When ZrSSe (space group Imma, No. 74) is calculated with DFT (PBE), the cell volume is 607.7 Å³ and the number of atoms in the cell is 24.
When YRh2Ga3 (space group P6/mmm, No. 191) is calculated with DFT (r2SCAN), the cell volume is 101.4 Å³ and the number of formula units Z is 1.